DFT results

Calculations on As2Se5Zr in C2 with r²SCAN+rVV10 yield a volume of the conventional unit cell of 414.1 Å³, a number of formula units Z of 2 and a volume per atom of 25.88 Å³. Calculations on Ir2RuTe6 in C2/m with DFT-r2SCAN yield a volume of the conventional unit cell of 432.5 Å³, a number of atoms in the cell of 18 and a volume per atom of 24.03 Å³. With DFT-r2SCAN, we obtain for AmCs4O5 in I4 a volume of the conventional unit cell (20 atoms) of 476.6 Å³ and a volume per atom of 23.83 Å³. Calculations on half-Heusler TiPtGe in F-43m with DFT-PBEsol yield a volume of the conventional unit cell (12 atoms) of 207.4 Å³. With DFT-r2SCAN, we obtain for LaPa7O19 in R3m a volume of the conventional unit cell (hexagonal axes) of 1115 Å³ and a number of atoms in the cell of 81. Calculations on CuIn3La3Pd2 in P-62m with DFT-r2SCAN yield a volume of the conventional unit cell (Z = 1) of 215.2 Å³. Calculations on C2NbTi3 in R-3m with N12 yield a volume of the conventional unit cell (hexagonal axes) of 466.1 Å³, a number of atoms in the cell of 36 and a volume per atom of 12.95 Å³. With PET-MAD-S 1.6 (machine-learned potential), we obtain for CdSe2Zn in Pmn21 a volume of the conventional unit cell of 204.7 Å³ and a number of formula units Z of 2. Calculations on Sr2Rh2Si in C2/c with DFT-r2SCAN yield a volume of the conventional unit cell of 452.8 Å³ and a number of atoms in the cell of 20. Calculations on GeSn in P-3m1 with PET-OMat-S (machine-learned potential) yield a volume of the conventional unit cell of 121.6 Å³ and a number of formula units Z of 2. With PET-OMat-S (machine-learned potential), we obtain for Y3InN4 in Pm-3m a volume of the conventional unit cell (8 atoms) of 115.5 Å³. With r²SCAN+D3(BJ), we obtain for Zr5VAu2 in P-4m2 (remark: not the ground state) a volume of the conventional unit cell (8 atoms) of 157.7 Å³. Calculations on C6Ge2HfTi3 in P3m1 with DFT-r2SCAN yield a volume of the conventional unit cell (12 atoms) of 158.7 Å³. With DFT-HSE06, we obtain for CaHfO6PbZr in Cm a volume of the conventional unit cell (20 atoms) of 269.4 Å³. With DFT (LDA), we obtain for CsF6RbSn in P3m1 a volume of the conventional unit cell of 149.5 Å³, a number of formula units Z of 1 and a volume per atom of 16.61 Å³. Calculations on Nb6NiPt in Pm-3 with r²SCAN+rVV10 yield a volume of the conventional unit cell (8 atoms) of 133.5 Å³ and a volume per atom of 16.69 Å³. With MACE-MPA-0 (machine-learned potential), we obtain for Ni3Sr2 in P-3m1 a volume of the conventional unit cell (Z = 1) of 122.6 Å³. Calculations on sodium orthovanadate in Pmn21 with r²SCAN+rVV10 yield a volume of the conventional unit cell (Z = 2) of 231.8 Å³ and a volume per atom of 14.49 Å³. With DFT-PBE, we obtain for MgSSeZn in P3m1 a volume of the conventional unit cell (4 atoms) of 93.47 Å³. Calculations on BiSbSc2Ti2 in I4mm with DFT-HSE06 yield a volume of the conventional unit cell of 256.0 Å³, a number of formula units Z of 2 and a volume per atom of 21.33 Å³. With DFT-r2SCAN, we obtain for Al4CuPtSc2 in Amm2 a volume of the conventional unit cell (Z = 2) of 268.2 Å³. With PET-OMAD-S (machine-learned potential), we obtain for Pd3Te2 in Cmcm a volume of the conventional unit cell (Z = 4) of 387.3 Å³. With DFT-PBEsol, we obtain for CdPbGeO4 in Pmc21 a volume of the conventional unit cell of 193.7 Å³ and a number of formula units Z of 2. Calculations on HfN2W in P-6m2 with DFT-r2SCAN yield a volume of the conventional unit cell (8 atoms) of 88.14 Å³.